Computed values

## zinc-blende HgSe (space group F-43m)
revPBE+D3(BJ) results
unit cell volume (8 atoms): 233.1 Å³

## BaSrHf2O6 (space group Cmmm)
PBEsol+U results
unit cell volume: 280.3 Å³
number of formula units Z: 2

## NbMn2 (space group P63/mmc)
r2SCAN results
cell volume: 176.2 Å³
number of formula units Z: 4

## α-GeTe (space group R3m)
PET-MAD-S 1.6 (machine-learned potential) results
volume of the conventional unit cell (hexagonal axes): 167.0 Å³
number of atoms in the cell: 6

## Sn3Si5 (tin silicide) (space group Cmm2)
LDA results
unit cell volume: 384.3 Å³
number of formula units Z: 2

## europium iron garnet (Eu3Fe5O12)
PBE+D3 results
unit-cell volume: 1931 Å³
number of atoms in the cell: 160

## ZrTiO4 (zirconium titanium oxide) (space group Pmma)
MACE-MPA-0 (machine-learned potential) results
volume of the conventional unit cell: 161.3 Å³
number of atoms in the cell: 12
volume per atom: 13.44 Å³

## CaIn2SnO6 (calcium indium tin oxide) (space group R3)
HSE06 results
conventional cell volume (hexagonal axes, 30 atoms): 385.2 Å³

## Ca2YC6 (calcium yttrium carbide) (space group I4/mmm)
PBEsol results
volume of the conventional unit cell (18 atoms): 260.1 Å³
volume per atom: 14.45 Å³

## K2BaSi4 (space group Ima2)
PBE results
cell volume V: 1729 Å³
number of atoms in the cell: 56
volume per atom: 30.87 Å³

## Mn3CdGe2 (space group P6/mmm)
r2SCAN results
remark: doubtful
cell volume (Z = 1): 105.0 Å³

## Ba2LuBiO6 (space group C2/m)
BEEF-vdW results
unit cell volume: 322.8 Å³
number of formula units Z: 2
volume per atom: 16.14 Å³

## Nb3SIBr6 (space group P3m1)
r2SCAN+rVV10 results
unit cell volume (11 atoms): 286.0 Å³

## intermetallic Ni5Cu3 (space group Cmmm)
HSE12s results
remark: doubtful
unit cell volume: 197.9 Å³
number of atoms in the cell: 16

## intermetallic TaNbZnNi (space group P4mm)
AM05 results
unit cell volume (Z = 1): 58.56 Å³

## ScZrSnC (space group P-3m1)
HSE06 results
unit-cell volume: 144.2 Å³
number of atoms in the cell: 8
volume per atom: 18.02 Å³

## CrC3O6 (space group P-1)
r2SCAN+U+rVV10 results
unit cell volume (Z = 8): 829.6 Å³

## κ-AlCo3C
PET-OMat-S (machine-learned potential) results
cell volume: 51.42 Å³
number of atoms in the cell: 5
volume per atom: 10.28 Å³

## intermetallic Cu3Pt2Ni (space group P3m1)
SevenNet-l3i5 (machine-learned potential) results
volume of the conventional unit cell (6 atoms): 78.99 Å³
volume per atom: 13.16 Å³

## PbTiO3 (lead titanium oxide) (space group P4mm)
PBE results
remark: doubtful: it relaxed to a cell whose proportions differ from the given one's by over 8%
cell volume V (5 atoms): 69.73 Å³

## K3Rb3H4Cl2 (space group C2)
HISS results
volume of the conventional unit cell: 678.0 Å³
number of formula units Z: 2

## InSCl (space group P3m1)
r2SCAN+D3(BJ) results
unit cell volume: 83.19 Å³
number of atoms in the cell: 3

## TiMo3S4Se4 (space group Pm)
PBE+D3(BJ) results
unit-cell volume: 224.5 Å³
number of atoms in the cell: 12
volume per atom: 18.71 Å³

## NiAuCu3In (space group P-6m2)
r2SCAN results
volume of the conventional unit cell: 84.42 Å³
number of atoms in the cell: 6